Formula  Symmetry  Theory  Result
Cu2AgZn  P4/mmm, tetragonal  BLYP  cell volume V 58.57 Å³; number of formula units Z 1
ScSbO4  Pnc2, orthorhombic  r2SCAN+rVV10  cell volume V (Z = 2) 138.2 Å³
GdSeS  P4/nmm, tetragonal  MACE-MPA-0 (machine-learned potential)  cell volume V (Z = 2) 130.7 Å³
LiBSnO4  I-4, tetragonal  HSE06  cell volume V 156.0 Å³; number of atoms in the cell 14
Au2CSe  Cmcm, orthorhombic  r2SCAN+rVV10  cell volume V 558.1 Å³; number of atoms in the cell 32
ZnSeO3  Pbca  HSEsol  cell volume V 530.0 Å³; number of atoms in the cell 40; volume per atom 13.25 Å³
SrAlSnH  P3m1  r2SCAN+rVV10  cell volume V 88.24 Å³; number of formula units Z 1
RbBF4  I-42m, tetragonal  r2SCAN+rVV10  cell volume V 203.9 Å³; number of formula units Z 2; volume per atom 16.99 Å³
LiAgIn2S4  I-4  AM05  cell volume V 375.7 Å³; number of atoms in the cell 16; volume per atom 23.48 Å³
Nb2GeB2  Pmmn  r²SCAN  cell volume V 120.9 Å³; number of formula units Z 2; volume per atom 12.09 Å³
PtF2  Immm, orthorhombic  r2SCAN+rVV10  cell volume V 75.18 Å³; number of formula units Z 2
SrAg2GeS4  I-42m  r²SCAN  cell volume V 360.5 Å³; number of atoms in the cell 16; volume per atom 22.53 Å³
Ba5SSe4  Immm  PET-OMat-S (machine-learned potential)  cell volume V (20 atoms) 732.5 Å³
Be8Al2SiO11(BO3)F  R3m, rhombohedral  r²SCAN  cell volume V (hexagonal axes, 81 atoms) 663.4 Å³
Al3B5N8  Pmm2, orthorhombic  rev-vdW-DF2  cell volume V 172.4 Å³; number of formula units Z 1; volume per atom 10.77 Å³
Hf4Te3Se  C2, monoclinic  mBEEF  cell volume V 347.2 Å³; number of formula units Z 2
face-centered cubic Li  -  revPBE  cell volume V 84.30 Å³; number of atoms in the cell 4; volume per atom 21.08 Å³
CaBi2Te2S2  R-3m  rev-vdW-DF2  cell volume V (hexagonal axes, Z = 6) 1228 Å³; volume per atom 29.24 Å³
Al2O2(CO3)  P-1, triclinic  HSE06+D3  cell volume V 163.5 Å³; number of atoms in the cell 16; volume per atom 10.22 Å³
Ni3Pd2Ag3  C2  EAM (force field)  cell volume V (Z = 2) 232.2 Å³
Nb  Im-3m  PBEsol  cell volume V 34.85 Å³; number of atoms in the cell 2
BaSr3Zr2Sn2O12  I4mm, tetragonal  rigid-ion Morse (force field)  cell volume V 562.9 Å³; number of formula units Z 2
CaBiTe3  C2/m, monoclinic  LDA  cell volume V (Z = 4) 773.5 Å³
Lu5Pt2Sn  I4/mcm, tetragonal  r²SCAN  cell volume V 763.8 Å³; number of atoms in the cell 32